DFT results

- Ca2Mg3La (P4/mmm): PBEsol unit cell volume (6 atoms) 180.9 Å³, volume per atom 30.15 Å³
- Cd2Sn3O8 (C2/m): r2SCAN unit cell volume 353.3 Å³, number of atoms in the cell 26
- ordered K2Hf0.5Ti0.5O3 (Cm): r2SCAN unit cell volume (24 atoms) 402.5 Å³
- ScRe5 (C2/m): HSE06 unit cell volume (12 atoms) 181.9 Å³, volume per atom 15.16 Å³
- Sr3Mg2Cu2As4 (P-3m1): PBE0 unit cell volume (Z = 1) 258.2 Å³
- luzonite-type In0.75Ga0.25As (P-43m): HSE06+D3 unit cell volume 207.4 Å³, number of atoms in the cell 8, volume per atom 25.93 Å³
- O3-type NaCrS2 (R-3m): r2SCAN unit cell volume (hexagonal axes, Z = 3) 214.3 Å³, volume per atom 17.86 Å³
- Pt5Zn (P4/mmm): MS-B86bl unit cell volume (6 atoms) 87.92 Å³
- ScAg2In4 (P4/mmm): r2SCAN unit cell volume 154.5 Å³, number of atoms in the cell 7
- ZnBe3Te4 (R3m): r²SCAN+rVV10 unit cell volume (hexagonal axes) 571.4 Å³, number of atoms in the cell 24
- La5SbBi4 (I4/m): PBEsol unit cell volume 696.7 Å³, number of formula units Z 2, volume per atom 34.84 Å³
- AgInSb (I4mm): r2SCAN unit cell volume 142.8 Å³, number of formula units Z 2, volume per atom 23.80 Å³